DFT results

Zn₃Pb₂P₂O₂ (I4/mmm); PET-OMat-S+D3(BJ) (machine-learned potential); unit-cell volume (Z = 2): 297.4 Å³